First-principles data

According to G0W0@PBE, cubic strontium fluoride (on the r2SCAN structure) has a calculated least direct gap of 10.89 eV.
According to r²SCAN+rVV10, amorphous 77La2O3·23Lu2O3 (remark: a learned potential made the glass) has a density of 6.72 g/cm³.
At the r²SCAN with spin–orbit coupling level, tetragonal CaMnPdAs2 (No. 119) shows an orbital moments (spins along c, Pd) of 0.011 μB and an orbital moments (spins along a, Pd) of 0.002 μB.
At the DFT (r2SCAN) level, tetragonal PdAu2Zn (No. 139) shows an interband ε2 (0.5 eV) of 24, an interband ε2 (0.75 eV) of 13, an interband ε2 (1 eV) of 21, an interband ε2 (1.25 eV) of 18, an interband ε2 (1.5 eV) of 18 and an interband ε2 (2 eV) of 15.
According to hybrid DFT (HSE06), C5H5NIBr (P-1) has a calculated least direct gap of 2.91 eV, a calculated band gap with spin-orbit coupling of 2.61 eV and a calculated least direct gap with spin-orbit coupling of 2.65 eV.
According to hybrid DFT (HSE06), orthorhombic WMoIrCo (No. 47) (+2.4% biaxial strain in the (001) plane) has a density of states within about 0.2 eV of the Fermi level of 0.375 states/eV per atom, a mean Fermi velocity of 7.905 10⁵ m/s, an energy relative to the unstrained cell of 27.44 meV/atom and a mean in-plane stress, positive in tension of 13.53 GPa.
According to r²SCAN+rVV10, BaAu2S2 (I41/amd) has an electron density of states mass of 0.81 m_e, an effective density of conduction states at 300 K of 1.8e+19 per cm³, a distance to the next conduction band of 0.00 eV, a hole mass of 0.79 m_e, a hole density of states mass of 2.0 m_e and an effective density of valence states at 300 K of 6.9e+19 per cm³.
According to DFT (r2SCAN), tetragonal WFe2Pt (No. 123) has a field gradient's asymmetry (W) of 0.00, a field gradient Vzz (Fe) of -2.40 ×10²¹ V/m² and a field gradient's asymmetry (Fe) of 0.49.
At the DFT (r2SCAN) level, tetragonal Rh2HfAl (No. 139) shows an absorption of a small sphere in water (400 to 700 nm) of 16 μm²/μm³ and an absorption of a small sphere in water (700 to 1350 nm) of 3.5 μm²/μm³.
According to WC, AlB2-type hafnium diboride (+3% uniaxial strain along [11-20], other dimensions held) has a density of states within about 0.2 eV of the Fermi level of 0.100 states/eV per atom.
At the RPBE level, a (110)-oriented surface of alpha-tungsten (slab: large) shows an adsorption energy of F by RPBE of -0.957 eV.
According to DFT (PBEsol), TiPd2Sb (P4/mmm) has a density of states within about 0.4 eV of the Fermi level of 0.723 states/eV per atom.